{"compound": "monoclinic AsSbSe2Y4", "space_group": "P2/m", "method": "r2SCAN+rVV10", "principal EFG component V_zz at the Sb site [×10²¹ V/m²]": 1.58, "electric field gradient asymmetry η at the antimony nucleus": 0.02, "modulus of the antimony nuclear quadrupole coupling e²Qq/h [MHz]": 20.7, "highest nuclear quadrupole resonance frequency of antimony [MHz]": 6.20, "principal EFG component V_zz at the As site [×10²¹ V/m²]": 1.57, "electric field gradient asymmetry η at the arsenic nucleus": 0.31}
{"compound": "tetragonal AuBaLa", "space_group": "I4mm", "method": "r2SCAN", "principal EFG component V_zz at the Ba site [×10²¹ V/m²]": -4.67, "electric field gradient asymmetry η at the barium nucleus": 0.00, "modulus of the barium nuclear quadrupole coupling e²Qq/h [MHz]": 26.7, "highest nuclear quadrupole resonance frequency of barium [MHz]": 13.3, "principal EFG component V_zz at the La site [×10²¹ V/m²]": 6.10, "electric field gradient asymmetry η at the lanthanum nucleus": 0.00}
{"compound": "tetragonal BaF4O4Pd2Sr3", "space_group": "P4mm", "method": "r2SCAN", "principal EFG component V_zz at the Ba site [×10²¹ V/m²]": -11.8, "electric field gradient asymmetry η at the barium nucleus": 0.00, "modulus of the barium nuclear quadrupole coupling e²Qq/h [MHz]": 67.2, "highest nuclear quadrupole resonance frequency of barium [MHz]": 33.6}
{"compound": "trigonal Ni2P4Sr3Zn2", "space_group": "P-3m1", "method": "r2SCAN", "principal EFG component V_zz at the Zn site [×10²¹ V/m²]": 2.65, "electric field gradient asymmetry η at the zinc nucleus": 0.00, "modulus of the zinc nuclear quadrupole coupling e²Qq/h [MHz]": 7.83, "highest nuclear quadrupole resonance frequency of zinc [MHz]": 2.35}